Computed values

DFT (r2SCAN) gives hexagonal AuTaS2 (space group P63/mmc) a real part of the dielectric constant at a wavelength of 633 nm of 13 and an ε″(633 nm) of 13. r2SCAN with HSE06 band edges predicts that a Mo self-interstitial (Mo_{i}) in tetragonal In2MoO6 (space group P42/mnm) (at the allowed chemical potentials that minimize its formation energy) (remark: further charges may be stable) has a defect formation energy of the +6 charge state for EF at the valence band edge of -12.19 eV and a defect formation energy of the +5 charge state for EF at the valence band edge of -10.60 eV. DFT (PBEsol) gives rhombohedral Ga7P2As3Sb2 (space group R3m) a B0 of 65 GPa. r2SCAN shifted to the HSE06 gap gives monoclinic Sr2AgGaF8 (space group C2/m) a direct optical absorption onset E_onset at 1 μm⁻¹ of 5.73 eV, a theoretical optical absorption onset relative to Eg of 1.01 eV, a direct optical absorption onset E_onset at 10 μm⁻¹ of 7.71 eV, a direct absorption coefficient at 589 nm of 0.00 per μm and an ideal PCE at 0.5 μm absorber thickness (direct transitions only) of 0.0 %. DFT (r2SCAN) predicts that AlB2-type calcium disilicide (space group P6/mmm) has a free-carrier plasma energy without interband screening of 6.22 eV, an unscreened plasma energy (minimum over polarisation directions) of 3.69 eV, a lowest plasmon energy of 2.62 eV, a transparency bandwidth above the plasmon resonance of 0.00 eV, a negative of the ratio of the real to the imaginary part of the permittivity at 633 nm of 2.1 and a solar absorptance of an opaque sample of 34 %. HSE06+BSE gives trigonal KZnCoH6 (space group P312) an excitation energy of the lowest-lying bright excitonic state of 2.771 eV. r2SCAN+rVV10 with HSE06 band edges gives Pmn21 AgCu2PS4(010) on Pnma Ca2Si(001) a valence band discontinuity ΔEv (positive if higher in AgCu2PS4) of -1.07 eV and a conduction band discontinuity ΔEc (positive if higher in AgCu2PS4) of 0.743 eV. DFT (r2SCAN) gives tetragonal CuZnRhF6 (space group P42nm) a mean onsite force constant of the copper atoms of 103 N/m, a mean onsite force constant of the zinc atoms of 144 N/m, a mean onsite force constant of the rhodium atoms of 481 N/m and a mean onsite force constant of the fluorine atoms of 108 N/m.